DFT results

Calculations on CuPtRhTi (Pmmm) with LDA yield a unit-cell volume (4 atoms) of 53.19 Å³ and a volume per atom of 13.30 Å³. With LDA, we obtain for tetragonal KO2 a unit cell volume of 89.16 Å³ and a number of atoms in the cell of 6. With r2SCAN, we obtain for RhMn3Sc2 (P63/mmc) a unit cell volume (12 atoms) of 198.5 Å³ and a volume per atom of 16.54 Å³. Calculations on BaFe2O4 (P21) with r2SCAN+U yield a volume of the unit cell (Z = 4) of 455.3 Å³. With MACE-MPA-0 (machine-learned potential), we obtain for CoInMgCl6 (P312) a unit-cell volume of 228.6 Å³ and a number of formula units Z of 1. Calculations on RhRb2Cl4F2 (C2/m) with r2SCAN+rVV10 yield a unit cell volume (18 atoms) of 431.5 Å³. Calculations on D1a Ni4W with BLYP yield a cell volume (10 atoms) of 122.9 Å³. With r2SCAN, we obtain for GaP a unit-cell volume of 161.7 Å³ and a number of atoms in the cell of 8. Calculations on HfPt3S8 (P-3m1) with HSE06+D3(BJ) yield a unit cell volume (Z = 1) of 217.1 Å³. Calculations on Be2Na2AsSb (P-6m2) with LDA yield a unit-cell volume of 116.1 Å³ and a number of formula units Z of 1. With r2SCAN, we obtain for SrNb2O6 (Pbam) a volume of the unit cell (Z = 2) of 240.6 Å³. Calculations on In3Pd2Y (P6/mmm) with HSE06 yield a cell volume (Z = 1) of 127.4 Å³.